At the hybrid DFT (HSE06) level, triclinic Ge₂O₅Sr (P-1, triclinic) (remark: with a line 77% as strong at 282 cm⁻¹) shows a strongest Raman line above 50 cm⁻¹ in HSE06 of 530 cm⁻¹.